Simulation summary

K3SrNp2O9 (P3m1), 237Np Mössbauer spectrum | r²SCAN | average isomer shift relative to NpAl2: -70 mm/s